Within DFT-r2SCAN, MgCuZn4 (space group Pmma) is found to have an imaginary part of the dielectric constant due to interband transitions at 0.5 eV of 135, an imaginary part of the dielectric constant due to interband transitions at 0.75 eV of 61, an imaginary part of the dielectric constant due to interband transitions at 1 eV of 36, an imaginary part of the dielectric constant due to interband transitions at 1.25 eV of 23, an imaginary part of the dielectric constant due to interband transitions at 1.5 eV of 20 and an imaginary part of the dielectric constant due to interband transitions at 2 eV of 29.
intermetallic TaNi9Ga2 (space group P4/mmm, No. 123) was studied in DFT-r2SCAN, where its imaginary part of the dielectric constant due to interband transitions at 0.5 eV equals 33, its imaginary part of the dielectric constant due to interband transitions at 0.75 eV equals 46, its imaginary part of the dielectric constant due to interband transitions at 1 eV equals 56, its imaginary part of the dielectric constant due to interband transitions at 1.25 eV equals 65, its imaginary part of the dielectric constant due to interband transitions at 1.5 eV equals 63 and its imaginary part of the dielectric constant due to interband transitions at 2 eV equals 25.
Fe7Ge (iron germanide) (space group I4/mmm, No. 139) was studied in DFT-r2SCAN, where its imaginary part of the dielectric constant due to interband transitions at 0.5 eV equals 91, its imaginary part of the dielectric constant due to interband transitions at 0.75 eV equals 46, its imaginary part of the dielectric constant due to interband transitions at 1 eV equals 34, its imaginary part of the dielectric constant due to interband transitions at 1.25 eV equals 32, its imaginary part of the dielectric constant due to interband transitions at 1.5 eV equals 28 and its imaginary part of the dielectric constant due to interband transitions at 2 eV equals 19.
Within DFT-r2SCAN, CaNi3PtB (calcium nickel platinum boride) (space group P6/mmm, No. 191) is found to have an imaginary part of the dielectric constant due to interband transitions at 0.5 eV of 53, an imaginary part of the dielectric constant due to interband transitions at 0.75 eV of 54, an imaginary part of the dielectric constant due to interband transitions at 1 eV of 39, an imaginary part of the dielectric constant due to interband transitions at 1.25 eV of 30, an imaginary part of the dielectric constant due to interband transitions at 1.5 eV of 21 and an imaginary part of the dielectric constant due to interband transitions at 2 eV of 19.
Within DFT-r2SCAN, intermetallic LaCuGa (space group C2/m, No. 12) is found to have an imaginary part of the dielectric constant due to interband transitions at 0.5 eV of 71, an imaginary part of the dielectric constant due to interband transitions at 0.75 eV of 32, an imaginary part of the dielectric constant due to interband transitions at 1 eV of 26, an imaginary part of the dielectric constant due to interband transitions at 1.25 eV of 24, an imaginary part of the dielectric constant due to interband transitions at 1.5 eV of 23 and an imaginary part of the dielectric constant due to interband transitions at 2 eV of 21.
Within DFT-r2SCAN, intermetallic NbRuPd (space group Cmcm, No. 63) is found to have an imaginary part of the dielectric constant due to interband transitions at 3 eV of 30 and an imaginary part of the dielectric constant due to interband transitions at 5 eV of 11.
intermetallic Ba3Ir2Sn4 (space group C2/m, No. 12) was studied in DFT-r2SCAN, where its imaginary part of the dielectric constant due to interband transitions at 3 eV equals 10 and its imaginary part of the dielectric constant due to interband transitions at 5 eV equals 7.4.
Within DFT-r2SCAN, intermetallic Hf6Rh5Pd (space group Immm, No. 71) is found to have an imaginary part of the dielectric constant due to interband transitions at 0.5 eV of 165, an imaginary part of the dielectric constant due to interband transitions at 0.75 eV of 52, an imaginary part of the dielectric constant due to interband transitions at 1 eV of 23, an imaginary part of the dielectric constant due to interband transitions at 1.25 eV of 14, an imaginary part of the dielectric constant due to interband transitions at 1.5 eV of 12 and an imaginary part of the dielectric constant due to interband transitions at 2 eV of 8.1.
intermetallic Zn6InGa6 (space group Immm, No. 71) was studied in DFT-r2SCAN, where its imaginary part of the dielectric constant due to interband transitions at 3 eV equals 7.0 and its imaginary part of the dielectric constant due to interband transitions at 5 eV equals 1.3.
Ca7Ge3N2 (space group Cmmm, No. 65) was studied in DFT-r2SCAN, where its imaginary part of the dielectric constant due to interband transitions at 3 eV equals 9.7 and its imaginary part of the dielectric constant due to interband transitions at 5 eV equals 5.7.
Heusler Ni2MnSn (space group Fm-3m) was studied in DFT-r2SCAN, where its imaginary part of the dielectric constant due to interband transitions at 0.5 eV equals 16, its imaginary part of the dielectric constant due to interband transitions at 0.75 eV equals 11, its imaginary part of the dielectric constant due to interband transitions at 1 eV equals 12, its imaginary part of the dielectric constant due to interband transitions at 1.25 eV equals 8.4, its imaginary part of the dielectric constant due to interband transitions at 1.5 eV equals 8.4 and its imaginary part of the dielectric constant due to interband transitions at 2 eV equals 13.
Within DFT-r2SCAN, MgZr3N (magnesium zirconium nitride) (space group C2/m, No. 12) is found to have an imaginary part of the dielectric constant due to interband transitions at 3 eV of 11 and an imaginary part of the dielectric constant due to interband transitions at 5 eV of 6.2.
Within DFT-r2SCAN, intermetallic YRhPd2Ga4 (space group R-3m, No. 166) is found to have an imaginary part of the dielectric constant due to interband transitions at 3 eV of 12 and an imaginary part of the dielectric constant due to interband transitions at 5 eV of 7.5.
Within DFT-r2SCAN, HfPd5Sb (hafnium palladium antimonide) (space group P4/mmm, No. 123) is found to have an imaginary part of the dielectric constant due to interband transitions at 0.5 eV of 26, an imaginary part of the dielectric constant due to interband transitions at 0.75 eV of 53, an imaginary part of the dielectric constant due to interband transitions at 1 eV of 37, an imaginary part of the dielectric constant due to interband transitions at 1.25 eV of 24, an imaginary part of the dielectric constant due to interband transitions at 1.5 eV of 24 and an imaginary part of the dielectric constant due to interband transitions at 2 eV of 29.
Within DFT-r2SCAN, intermetallic LaZn2 (space group P63/mmc, No. 194) is found to have an imaginary part of the dielectric constant due to interband transitions at 3 eV of 7.9 and an imaginary part of the dielectric constant due to interband transitions at 5 eV of 8.6.
Within r2SCAN+rVV10, La2AsBr2 (space group P-3m1, No. 164) is found to have an imaginary part of the dielectric constant due to interband transitions at 0.5 eV of 0.05, an imaginary part of the dielectric constant due to interband transitions at 0.75 eV of 0.39, an imaginary part of the dielectric constant due to interband transitions at 1 eV of 0.36, an imaginary part of the dielectric constant due to interband transitions at 1.25 eV of 0.52, an imaginary part of the dielectric constant due to interband transitions at 1.5 eV of 3.6 and an imaginary part of the dielectric constant due to interband transitions at 2 eV of 1.6.
Within DFT-r2SCAN, intermetallic Pd2Pt2Zn (space group Immm, No. 71) is found to have an imaginary part of the dielectric constant due to interband transitions at 3 eV of 12 and an imaginary part of the dielectric constant due to interband transitions at 5 eV of 5.2.
Within DFT-r2SCAN, intermetallic MgAl4 (space group Immm, No. 71) is found to have an imaginary part of the dielectric constant due to interband transitions at 3 eV of 6.8 and an imaginary part of the dielectric constant due to interband transitions at 5 eV of 1.4.
Within r2SCAN+U, Ce2PuO4Te (space group P4/mmm) is found to have an imaginary part of the dielectric constant due to interband transitions at 3 eV of 3.2 and an imaginary part of the dielectric constant due to interband transitions at 5 eV of 5.9.
Within DFT-r2SCAN, intermetallic YZrPt2 (space group P21/m, No. 11) is found to have an imaginary part of the dielectric constant due to interband transitions at 0.5 eV of 81, an imaginary part of the dielectric constant due to interband transitions at 0.75 eV of 60, an imaginary part of the dielectric constant due to interband transitions at 1 eV of 40, an imaginary part of the dielectric constant due to interband transitions at 1.25 eV of 25, an imaginary part of the dielectric constant due to interband transitions at 1.5 eV of 14 and an imaginary part of the dielectric constant due to interband transitions at 2 eV of 12.
SrMnSb2 (strontium manganese antimonide) (space group P4/nmm, No. 129) was studied in r2SCAN+rVV10, where its imaginary part of the dielectric constant due to interband transitions at 3 eV equals 9.6 and its imaginary part of the dielectric constant due to interband transitions at 5 eV equals 8.1.
Ca2Ni4Ge3Sb (space group P-4m2) was studied in DFT-r2SCAN, where its imaginary part of the dielectric constant due to interband transitions at 0.5 eV equals 34, its imaginary part of the dielectric constant due to interband transitions at 0.75 eV equals 55, its imaginary part of the dielectric constant due to interband transitions at 1 eV equals 41, its imaginary part of the dielectric constant due to interband transitions at 1.25 eV equals 29, its imaginary part of the dielectric constant due to interband transitions at 1.5 eV equals 15 and its imaginary part of the dielectric constant due to interband transitions at 2 eV equals 10.
Within DFT-r2SCAN, intermetallic PrSn2 (space group Cmmm, No. 65) is found to have an imaginary part of the dielectric constant due to interband transitions at 0.5 eV of 61, an imaginary part of the dielectric constant due to interband transitions at 0.75 eV of 43, an imaginary part of the dielectric constant due to interband transitions at 1 eV of 39, an imaginary part of the dielectric constant due to interband transitions at 1.25 eV of 31, an imaginary part of the dielectric constant due to interband transitions at 1.5 eV of 24 and an imaginary part of the dielectric constant due to interband transitions at 2 eV of 18.
HfZr2P (hafnium zirconium phosphide) (space group Cmcm, No. 63) was studied in DFT-r2SCAN, where its imaginary part of the dielectric constant due to interband transitions at 3 eV equals 15 and its imaginary part of the dielectric constant due to interband transitions at 5 eV equals 11.